zirconium in a silica zeolite of merlinoite topology with 0 germanium atoms | r2SCAN-D4 | H2O binding strength 88.6 kJ/mol | CH3CN binding strength 109 kJ/mol | calculated density 1.77 g cm⁻³ | diameter of the largest free sphere (D_f) 2.8 Å